Calculated properties

| crystal | space group | method | result |
|---|---|---|---|
| ZrMn6GaSn5 | P-6m2, hexagonal | optPBE-vdW | unit cell volume (Z = 1) 222.7 Å³ |
| Co2InGe2 | P-3m1 | HSEsol | unit cell volume (Z = 1) 72.18 Å³ |
| RbAgSeTe2 | C2/c | r²SCAN+SOC | conventional cell volume 665.6 Å³; number of formula units Z 4 |
| SrMg4Ge3 | P4/mmm | PBEsol | cell volume V 178.8 Å³; number of formula units Z 1 |
| LaAuSn | F-43m | r²SCAN+D3(BJ) | cell volume (Z = 4) 332.9 Å³ |
| L21 Co2TiSi | - | vdW-DF3-opt2 | unit cell volume 186.6 Å³; number of atoms in the cell 16; volume per atom 11.66 Å³ |
| MnCl2·2H2O | C2/m, monoclinic | r²SCAN+rVV10 | cell volume (18 atoms) 225.0 Å³ |
| W5Rh | P4/mmm, tetragonal | r2SCAN | unit cell volume 93.91 Å³; number of atoms in the cell 6 |